Simulation summary

1. Ti2BaF11 [Ima2, orthorhombic]: r²SCAN total spin moment 1.00 μB per formula unit
2. Sc7Mg3N9 [Amm2, orthorhombic]: r²SCAN net moment 0.00 μB per formula unit
3. Sr5Ir3O12 [P-62m]: r²SCAN total spin moment 1.66 μB/formula unit
4. IrSnS4 [Pbcm, orthorhombic]: r²SCAN magnetic moment 0.00 μB per formula unit
5. Ba8Ag2Ge [Cm]: r²SCAN magnetic moment 1.47 μB/formula unit
6. Fe3MoB3 [Cmcm, orthorhombic]: PBE (remark: another spin order may be lower) magnetic moment 4.96 μB/formula unit
7. SnZnCu2Te2Se2 [C2, monoclinic]: r2SCAN+rVV10 net magnetic moment 0.00 μB per formula unit
8. FeCd3Hg8Te12 [P1, triclinic]: r2SCAN+rVV10 net magnetic moment 0.00 μB/formula unit
9. CoCr3O6 [Pc, monoclinic]: r²SCAN (remark: another spin order may be lower) magnetic moment per formula unit 3.0 μB
10. CsRuP2O8 [P-3m1, trigonal]: r²SCAN magnetic moment per formula unit 0.00 μB
11. Bi2Sn2Te5 [P-3m1]: r2SCAN+rVV10 total magnetic moment 0.00 μB per formula unit
12. Co4Fe4SiGe3 [Cc, monoclinic]: HSE06 (remark: another spin order may be lower) magnetic moment per formula unit 15.71 μB
13. Pd5Y3 [Cmcm, orthorhombic]: r²SCAN net moment per formula unit 0.00 μB
14. Cr7Sr8TeO32 [P1, triclinic]: r²SCAN net moment 0.00 μB/formula unit
15. Y8P4S3 [C2/m, monoclinic]: r²SCAN net magnetic moment 0.00 μB per formula unit
16. CrAuO2 [R-3m, rhombohedral]: r2SCAN+U net magnetic moment 0.00 μB per formula unit